Calculated properties

- Sb4(P2Se6)3 [P21/c], interstitial H: r2SCAN+rVV10 with HSE06 band edges (1+/1−) charge transition level above the VBM 1.26 eV, (1+/1−) charge transition level below the CBM 0.81 eV
- IGZO (InGaZnO4) [P2/m], Zn vacancy defect complexed with Al incorporated on the Ga sublattice (Vac_Zn–Al_Ga), an ordered alloy: DFT-r2SCAN (remark: the host may rearrange around Al_Ga–v_Zn(+1); a lower state of Al_Ga–v_Zn(+1) may be missing; Al_Ga–v_Zn can rearrange into a lower defect) (1+/2−) charge transition level above the VBM 0.21 eV
- Al2Sn(BO3)2F2 [I41/amd], Cl on O's site, site 32i at 0.1 0.13 0.72: DD-RSH-CAM (remark: further charges may be stable) (1+/0) charge transition level above the VBM 4.92 eV, (1+/0) charge transition level below the CBM 2.46 eV, (0/1−) charge transition level above the VBM 5.25 eV, (0/1−) charge transition level below the CBM 2.12 eV
- SrBa2As4 [Fdd2], Si incorporated on the As sublattice (Si_As), site 16b at 0.08 0 0.01: r2SCAN+rVV10 with HSE06 band edges (1+/0) charge transition level above the VBM 0.29 eV, (1+/0) charge transition level below the CBM 0.89 eV, (0/1−) charge transition level above the VBM 0.75 eV, (0/1−) charge transition level below the CBM 0.43 eV